Calculated properties

Calculations on Fe3BO6 (space group Pnma) with r²SCAN+U yield a rate of change of the band gap with pressure of -3.5 meV/GPa, a calculated band gap volume deformation potential of 0.69 eV, a calculated V(∂Eg^dir/∂V) of 0.69 eV, a logarithmic derivative of the magnetic moment with respect to volume of 0.09 and a bulk modulus under hydrostatic loading of 197 GPa. Calculations on Cu3Ti2Ta2O12 (space group C2/m) with r²SCAN yield a rate of change of the band gap with pressure of -1.7 meV/GPa, a calculated band gap volume deformation potential of 0.39 eV, a calculated V(∂Eg^dir/∂V) of 0.43 eV, a logarithmic derivative of the magnetic moment with respect to volume of 0.21 and a bulk modulus under hydrostatic loading of 233 GPa. Calculations on CaGa2SnO6 (space group R3) with r²SCAN yield a rate of change of the band gap with pressure of 35.4 meV/GPa, a calculated band gap volume deformation potential of -5.72 eV, a calculated V(∂Eg^dir/∂V) of -6.11 eV and a bulk modulus under hydrostatic loading of 162 GPa. With r²SCAN, we obtain for ordered FeSe0.5S1.5 (space group Pm) a rate of change of the band gap with pressure of 8.4 meV/GPa, a calculated band gap volume deformation potential of -1.22 eV, a calculated V(∂Eg^dir/∂V) of -1.41 eV and a bulk modulus under hydrostatic loading of 146 GPa. Calculations on cobalt iron fluoride (Co2FeF8) (space group Fmm2) with r²SCAN+U yield a rate of change of the band gap with pressure of -31.7 meV/GPa, a calculated band gap volume deformation potential of 3.62 eV, a calculated V(∂Eg^dir/∂V) of 3.80 eV, a logarithmic derivative of the magnetic moment with respect to volume of 0.08 and a bulk modulus under hydrostatic loading of 114 GPa. Calculations on barium strontium palladium oxide (BaSrPdO3) (space group Imm2) with r²SCAN yield a rate of change of the band gap with pressure of 6.1 meV/GPa, a calculated band gap volume deformation potential of -0.60 eV, a calculated V(∂Eg^dir/∂V) of -1.83 eV and a bulk modulus under hydrostatic loading of 99.2 GPa. Calculations on Zn2CuAsO6 (space group C2/c) with r²SCAN yield a rate of change of the band gap with pressure of 1.1 meV/GPa, a calculated band gap volume deformation potential of -0.18 eV, a calculated V(∂Eg^dir/∂V) of 0.19 eV and a bulk modulus under hydrostatic loading of 164 GPa. Calculations on GaZnAsS (space group R3m) with r²SCAN yield a rate of change of the band gap with pressure of 66.4 meV/GPa, a calculated band gap volume deformation potential of -4.90 eV, a calculated V(∂Eg^dir/∂V) of -4.90 eV and a bulk modulus under hydrostatic loading of 73.8 GPa. Calculations on ordered Y2Se0.5S2.5 (space group Immm) with r²SCAN+rVV10 yield a rate of change of the band gap with pressure of -30.7 meV/GPa, a calculated band gap volume deformation potential of 2.36 eV, a calculated V(∂Eg^dir/∂V) of 2.22 eV and a bulk modulus under hydrostatic loading of 76.9 GPa. With r²SCAN+rVV10, we obtain for FeCu2GeTe4 (space group I-42m) a rate of change of the band gap with pressure of 5.3 meV/GPa, a calculated band gap volume deformation potential of -0.30 eV, a logarithmic derivative of the magnetic moment with respect to volume of 0.25 and a bulk modulus under hydrostatic loading of 57.1 GPa. With r²SCAN+U, we obtain for Mn2GaCrO6 (space group P1) a rate of change of the band gap with pressure of -1.5 meV/GPa, a calculated band gap volume deformation potential of 0.30 eV, a calculated V(∂Eg^dir/∂V) of 0.63 eV, a logarithmic derivative of the magnetic moment with respect to volume of 0.26 and a bulk modulus under hydrostatic loading of 202 GPa. Calculations on barium cobalt oxide (BaCo3O6) (space group C2/m) with r²SCAN+U yield a rate of change of the band gap with pressure of -21.6 meV/GPa, a calculated band gap volume deformation potential of 2.52 eV, a calculated V(∂Eg^dir/∂V) of 2.55 eV, a logarithmic derivative of the magnetic moment with respect to volume of 2.23 and a bulk modulus under hydrostatic loading of 117 GPa. Calculations on Sr2RhRuO6 (space group R-3) with r²SCAN yield a rate of change of the band gap with pressure of -1.0 meV/GPa, a calculated band gap volume deformation potential of 0.18 eV, a calculated V(∂Eg^dir/∂V) of -0.75 eV, a logarithmic derivative of the magnetic moment with respect to volume of 0.15 and a bulk modulus under hydrostatic loading of 179 GPa. Calculations on BiTeSe (space group C2/m) with r²SCAN+rVV10 yield a rate of change of the band gap with pressure of -325 meV/GPa, a calculated band gap volume deformation potential of 7.84 eV, a calculated V(∂Eg^dir/∂V) of 7.99 eV and a bulk modulus under hydrostatic loading of 24.1 GPa. With r²SCAN+rVV10, we obtain for H4N2SO2 (space group Fdd2) a rate of change of the band gap with pressure of 106 meV/GPa, a calculated band gap volume deformation potential of -2.27 eV, a calculated V(∂Eg^dir/∂V) of -2.31 eV and a bulk modulus under hydrostatic loading of 21.5 GPa. With r²SCAN+rVV10, we obtain for Sr3SbP (space group P2_1/c) a rate of change of the band gap with pressure of 32.4 meV/GPa, a calculated band gap volume deformation potential of -1.10 eV, a calculated V(∂Eg^dir/∂V) of -1.15 eV and a bulk modulus under hydrostatic loading of 33.9 GPa. Calculations on CuZnO(AsO4) (space group Pnnm) with r²SCAN yield a rate of change of the band gap with pressure of -30.3 meV/GPa, a calculated band gap volume deformation potential of 2.24 eV, a calculated V(∂Eg^dir/∂V) of 2.24 eV and a bulk modulus under hydrostatic loading of 74.2 GPa. With r²SCAN, we obtain for RbLuO2 (space group R-3m) a rate of change of the band gap with pressure of -6.1 meV/GPa, a calculated band gap volume deformation potential of 0.57 eV and a bulk modulus under hydrostatic loading of 93.6 GPa. With r²SCAN, we obtain for Na3AsS3 (space group P2_13) a rate of change of the band gap with pressure of 1.2 meV/GPa, a calculated band gap volume deformation potential of -0.03 eV, a calculated V(∂Eg^dir/∂V) of 0.16 eV and a bulk modulus under hydrostatic loading of 25.2 GPa. Calculations on NZP-type CsZr2P3O12 with r²SCAN yield a rate of change of the band gap with pressure of 60.4 meV/GPa, a calculated band gap volume deformation potential of -6.56 eV, a calculated V(∂Eg^dir/∂V) of -6.54 eV and a bulk modulus under hydrostatic loading of 109 GPa. With r²SCAN, we obtain for Pb2NaIO6 (space group P2_1/c) a rate of change of the band gap with pressure of 24.2 meV/GPa, a calculated band gap volume deformation potential of -1.54 eV, a calculated V(∂Eg^dir/∂V) of -0.85 eV and a bulk modulus under hydrostatic loading of 63.6 GPa. Calculations on C10H10N2O4 (space group P2_1/c) with r²SCAN+rVV10 yield a rate of change of the band gap with pressure of -116 meV/GPa, a calculated band gap volume deformation potential of 1.24 eV, a calculated V(∂Eg^dir/∂V) of 1.25 eV and a bulk modulus under hydrostatic loading of 10.7 GPa. With r²SCAN+rVV10, we obtain for C4H12N2NiO6S2 (space group P21/c) a rate of change of the band gap with pressure of 2.0 meV/GPa, a calculated band gap volume deformation potential of -0.04 eV, a calculated V(∂Eg^dir/∂V) of -0.77 eV, a logarithmic derivative of the magnetic moment with respect to volume of -0.01 and a bulk modulus under hydrostatic loading of 22.1 GPa. Calculations on CaYCuS3 (space group Pnma) with r²SCAN yield a rate of change of the band gap with pressure of -5.6 meV/GPa, a calculated band gap volume deformation potential of 0.36 eV, a calculated V(∂Eg^dir/∂V) of 0.36 eV and a bulk modulus under hydrostatic loading of 62.9 GPa.